We ran DFT-r2SCAN on orthorhombic Ca3Ni3Al [Cmcm, #63] and found that its bulk elastic modulus is 60 GPa.
We ran DFT-r2SCAN on orthorhombic FePt3 [Cmmm, #65] and found that its bulk elastic modulus is 244 GPa.
We ran BLYP on rock salt sodium bromide and found that its bulk elastic modulus is 18 GPa. In experiments on it, the bulk modulus is 20 GPa (298 K).
We ran DFT-r2SCAN on anti-K2NiF4-type Ca4As2O and found that its bulk elastic modulus is 62 GPa.
When rhombohedral CsZr2(AsO4)3 [R-3c, #167] is calculated with r2SCAN+rVV10, the bulk elastic modulus is 87 GPa.
When monoclinic Sc3OsC4 [C2/m, #12] is calculated with DFT-r2SCAN, the bulk elastic modulus is 202 GPa.
When trigonal TiRhZn [P-3m1, #164] is calculated with DFT-r2SCAN, the bulk elastic modulus is 172 GPa.
We ran DFT-r2SCAN on La2CuAl6Si4 [R-3m] and found that its bulk elastic modulus is 84 GPa.
When V4MoPt5 [P4/mmm] is calculated with DFT-r2SCAN, the bulk elastic modulus is 212 GPa.
When Nb4MoSi [Cmmm] is calculated with DFT-PBEsol, the bulk elastic modulus is 198 GPa.
When Na5AgGe2S7 [C2/c] is calculated with DFT-r2SCAN, the bulk elastic modulus is 30 GPa.
When MgScZr2 [Pmm2] is calculated with SevenNet-l3i5 (machine-learned potential), the bulk elastic modulus is 54 GPa.
When orthorhombic TmCuS2 [Pnma, #62] is calculated with DFT-r2SCAN, the bulk elastic modulus is 81 GPa.
When Zr2Ta5 [I4/mmm] is calculated with MACE-MPA-0 (machine-learned potential), the bulk elastic modulus is 137 GPa.
We ran DFT-r2SCAN on monoclinic SrGaC [C2/m, #12] and found that its bulk elastic modulus is 48 GPa.
When Rb3ZnSbSe [R3m] is calculated with DFT-r2SCAN, the bulk elastic modulus is 11 GPa.